DFT results

Within r2SCAN meta-GGA, Ba2GaGe [Amm2] is found to have a total magnetic moment of 0.62 μB/formula unit.
AlNb$_2$Ti [I4/mmm] was studied in r2SCAN meta-GGA, where its total magnetic moment equals 0.00 μB/formula unit.
Within DFT (PBE), Co2AsO6 [P42/mnm] is found to have a total magnetic moment of 1.06 μB/formula unit.
Gd$_2$MoO$_5$ [C2/m] was studied in r2SCAN meta-GGA (remark: the magnetic order is undecided), where its total magnetic moment equals 0.00 μB/formula unit.
Within r2SCAN+U, CsFeK$_2$O$_4$ [Fmm2] is found to have a total magnetic moment of 0.00 μB/formula unit.
Within r2SCAN+rVV10, Bi$_5$Ga$_2$O$_{12}$ [C2/m] (remark: the magnetic order is undecided) is found to have a total magnetic moment of 0.97 μB/formula unit.
Hf2Zr2Pb2C3 [P-3m1] was studied in r2SCAN meta-GGA, where its total magnetic moment equals 0.00 μB/formula unit.
Within r2SCAN+U, Cu$_2$F$_6$Sr [C2/m] is found to have a total magnetic moment of 0.00 μB/formula unit.